* In₂O₆W (P4₂/mnm): DFT (r2SCAN) bulk over shear modulus 2.47, longitudinal sound speed 6.28 km/s, transverse sound speed 3.22 km/s, mean sound speed 3.61 km/s, Debye temperature 465 K, minimum lattice thermal conductivity 1.3 W/(m K)
* AuLaSnSr (F4̄3m): DFT (r2SCAN) (remark: metallic, and in good metals electrons carry most of the heat) bulk over shear modulus 2.04, longitudinal sound speed 3.33 km/s, transverse sound speed 1.82 km/s, mean sound speed 2.03 km/s, Debye temperature 194 K, minimum lattice thermal conductivity 0.40 W/(m K)
* Rh₉Sr₂Y (R3̄m): DFT (r2SCAN) (remark: metallic, and in good metals electrons carry most of the heat) bulk over shear modulus 2.87, longitudinal sound speed 4.76 km/s, transverse sound speed 2.32 km/s, mean sound speed 2.61 km/s, Debye temperature 297 K, minimum lattice thermal conductivity 0.77 W/(m K)
* LaY2Ni4Ga2 (C2/m): DFT (r2SCAN) (remark: metallic, and in good metals electrons carry most of the heat) bulk over shear modulus 2.98, longitudinal sound speed 4.52 km/s, transverse sound speed 2.18 km/s, mean sound speed 2.45 km/s, Debye temperature 277 K, minimum lattice thermal conductivity 0.71 W/(m K)
* BiZrO4 (Cmmm): DFT (r2SCAN) (remark: metallic, and in good metals electrons carry most of the heat) bulk over shear modulus 2.29, longitudinal sound speed 6.05 km/s, transverse sound speed 3.18 km/s, mean sound speed 3.55 km/s, Debye temperature 438 K, minimum lattice thermal conductivity 1.2 W/(m K)
* AgIn₁₂La₃ (P4/mmm): DFT (r2SCAN) (remark: metallic, and in good metals electrons carry most of the heat) bulk over shear modulus 2.32, longitudinal sound speed 3.34 km/s, transverse sound speed 1.75 km/s, mean sound speed 1.95 km/s, Debye temperature 196 K, minimum lattice thermal conductivity 0.43 W/(m K)
* Ir₃Ni₁₃ (Amm2): DFT (r2SCAN) (remark: metallic, and in good metals electrons carry most of the heat) bulk over shear modulus 2.16, longitudinal sound speed 5.57 km/s, transverse sound speed 2.98 km/s, mean sound speed 3.33 km/s, Debye temperature 441 K, minimum lattice thermal conductivity 1.3 W/(m K)
* Ba₃Ca₄Mg₃O₂₄Si₆Sr₂ (P3): DFT (r2SCAN) bulk over shear modulus 1.69, longitudinal sound speed 6.84 km/s, transverse sound speed 3.93 km/s, mean sound speed 4.37 km/s, Debye temperature 558 K, minimum lattice thermal conductivity 1.5 W/(m K)
* NiCu (P63/mmc): DFT (r2SCAN) (remark: metallic, and in good metals electrons carry most of the heat) bulk over shear modulus 2.55, longitudinal sound speed 5.61 km/s, transverse sound speed 2.84 km/s, mean sound speed 3.19 km/s, Debye temperature 428 K, minimum lattice thermal conductivity 1.3 W/(m K)
* CaCoZn₃ (Cmcm): DFT (r2SCAN) (remark: metallic, and in good metals electrons carry most of the heat) bulk over shear modulus 2.56, longitudinal sound speed 4.27 km/s, transverse sound speed 2.16 km/s, mean sound speed 2.43 km/s, Debye temperature 281 K, minimum lattice thermal conductivity 0.72 W/(m K)
* Gd3Mn2C6 (P63/m): DFT (r2SCAN) (remark: metallic, and in good metals electrons carry most of the heat) bulk over shear modulus 2.09, longitudinal sound speed 5.38 km/s, transverse sound speed 2.91 km/s, mean sound speed 3.25 km/s, Debye temperature 409 K, minimum lattice thermal conductivity 1.1 W/(m K)
* AgPt₂Sc₄ (R3̄m): DFT (r2SCAN) (remark: metallic, and in good metals electrons carry most of the heat) bulk over shear modulus 3.49, longitudinal sound speed 4.34 km/s, transverse sound speed 1.98 km/s, mean sound speed 2.23 km/s, Debye temperature 244 K, minimum lattice thermal conductivity 0.63 W/(m K)
* Ba2NbOS3 (Immm): DFT (r2SCAN) bulk over shear modulus 1.92, longitudinal sound speed 5.06 km/s, transverse sound speed 2.81 km/s, mean sound speed 3.13 km/s, Debye temperature 326 K, minimum lattice thermal conductivity 0.73 W/(m K)
* C₂Cr₃ (Cmcm): DFT (r2SCAN) (remark: metallic, and in good metals electrons carry most of the heat) bulk over shear modulus 1.58, longitudinal sound speed 8.17 km/s, transverse sound speed 4.79 km/s, mean sound speed 5.31 km/s, Debye temperature 756 K, minimum lattice thermal conductivity 2.3 W/(m K)
* Sc3Te2Se2 (C2/m): r²SCAN+rVV10 (remark: metallic, and in good metals electrons carry most of the heat) bulk over shear modulus 1.48, longitudinal sound speed 4.40 km/s, transverse sound speed 2.62 km/s, mean sound speed 2.91 km/s, Debye temperature 293 K, minimum lattice thermal conductivity 0.62 W/(m K)
* CaGeNRu₂ (Cmcm): DFT (r2SCAN) (remark: metallic, and in good metals electrons carry most of the heat) bulk over shear modulus 2.55, longitudinal sound speed 5.84 km/s, transverse sound speed 2.96 km/s, mean sound speed 3.32 km/s, Debye temperature 397 K, minimum lattice thermal conductivity 1.1 W/(m K)